Simulation summary

At the r2SCAN level, RbRh5S8 [C2/m] shows an elastic constant C44 of 41.9 GPa, an elastic constant C55 of 24.8 GPa, an elastic constant C66 of 40.6 GPa, an elastic constant C15 of 9.9 GPa, an elastic constant C25 of 8.0 GPa and an elastic constant C35 of 20.0 GPa. At the r²SCAN+U level, CaV4O10 [Pmm2] shows an elastic constant C11 of 201 GPa, an elastic constant C12 of 96.2 GPa, an elastic constant C13 of 31.6 GPa, an elastic constant C22 of 172 GPa, an elastic constant C23 of 26.9 GPa and an elastic constant C33 of 43.8 GPa. According to r²SCAN+rVV10, Y6Ir2Te3Se [C2/m] has an elastic constant C44 of 59.6 GPa, an elastic constant C55 of 35.8 GPa, an elastic constant C66 of 30.8 GPa, an elastic constant C15 of 7.1 GPa, an elastic constant C25 of -7.4 GPa and an elastic constant C35 of -6.7 GPa. According to r2SCAN, WMo2Al8 [C2/m] has an elastic constant C46 of -19.5 GPa. At the r2SCAN level, SrB2S4 [R-3] shows an elastic constant C11 of 78.4 GPa, an elastic constant C12 of 37.1 GPa, an elastic constant C13 of 11.7 GPa, an elastic constant C33 of 28.6 GPa, an elastic constant C44 of 4.2 GPa and an elastic constant C14 of -2.2 GPa. According to r2SCAN, Rh2AuZn3 [Cmmm] has an elastic constant C44 of 94.2 GPa, an elastic constant C55 of 98.0 GPa and an elastic constant C66 of 60.8 GPa. According to r²SCAN+rVV10, C14H8Se2 [P21/c] has an elastic constant C46 of 0.5 GPa. At the r2SCAN level, BaSrF4 [R-3m] shows an elastic constant C11 of 102 GPa, an elastic constant C12 of 48.7 GPa, an elastic constant C13 of 48.2 GPa, an elastic constant C33 of 107 GPa, an elastic constant C44 of 30.6 GPa and an elastic constant C14 of 0.9 GPa. At the r2SCAN level, LaMg2Ag [Cmcm] shows an elastic constant C11 of 71.1 GPa, an elastic constant C12 of 38.3 GPa, an elastic constant C13 of 40.0 GPa, an elastic constant C22 of 83.0 GPa, an elastic constant C23 of 29.0 GPa and an elastic constant C33 of 64.0 GPa. At the r2SCAN level, HgFe(SCN)4 [I-4] shows an elastic constant C11 of 27.0 GPa, an elastic constant C12 of 6.0 GPa, an elastic constant C13 of 6.5 GPa, an elastic constant C33 of 6.1 GPa, an elastic constant C44 of 4.9 GPa and an elastic constant C66 of 2.8 GPa. According to r2SCAN, ScVFe4 [F-43m] has an elastic constant C11 of 205 GPa, an elastic constant C12 of 88.6 GPa and an elastic constant C44 of 89.5 GPa. At the r2SCAN level, Ba6Pd2PtAu [R3] shows an elastic constant C11 of 34.6 GPa, an elastic constant C12 of 17.6 GPa, an elastic constant C13 of 16.9 GPa, an elastic constant C33 of 35.7 GPa, an elastic constant C44 of 11.8 GPa and an elastic constant C14 of -0.9 GPa.